DFT results

- trigonal Ca₃Al₄Si₆ (space group P3̄m1, trigonal): isotropic Eliashberg theory in r2SCAN isotropic Eliashberg T_c (r2SCAN) 0.0 K
- orthorhombic SmAuGa (space group Pnma, orthorhombic): isotropic Eliashberg theory in r2SCAN isotropic Eliashberg T_c (r2SCAN) 1.1 K